Ac2Co3O9 in I23 was studied in r2SCAN meta-GGA, where its unit cell volume equals 704.5 Å³, its number of formula units Z equals 4 and its volume per atom equals 12.58 Å³.